Simulation summary

Al3B2As5 in Imm2, no. 44 was studied in PBEsol (remark: doubtful), where its orientationally averaged electronic relative permittivity ε_r,∞ equals 11.13 and its n_avg (long-wavelength limit, mean over directions) equals 3.336.

Within PBEsol, Sr3Zn3Bi2AsH3 in R3, no. 146 (remark: doubtful) is found to have an orientationally averaged electronic relative permittivity ε_r,∞ of 13.10 and a n_avg (long-wavelength limit, mean over directions) of 3.619.

GaAl4PN4 in P1, no. 1 was studied in PBEsol, where its orientationally averaged electronic relative permittivity ε_r,∞ equals 6.156 and its n_avg (long-wavelength limit, mean over directions) equals 2.481.

Within r2SCAN, KNa2N9 in C2/m, no. 12 is found to have an orientationally averaged electronic relative permittivity ε_r,∞ of 2.265 and a n_avg (long-wavelength limit, mean over directions) of 1.505.